Q: What does PBE+D3(BJ) give for HfW₂MoS₈ [P-6m2]?
A: The unit-cell volume (Z = 1) is 218.9 Å³.

Task: estimate the DFT (r2SCAN) result for Ta₂W₃N₄ [P6₃/mmc].
Answer: unit-cell volume 199.4 Å³, number of atoms in the cell 18 and volume per atom 11.08 Å³

Task: estimate the PET-MAD-S 1.6 (machine-learned potential) result for GeO₂ [I4₁/amd].
Answer: unit-cell volume (Z = 4) 123.9 Å³

Task: estimate the r2SCAN+rVV10 result for KGaPaCl₆ [P-31c].
Answer: unit-cell volume (18 atoms) 582.5 Å³ and volume per atom 32.36 Å³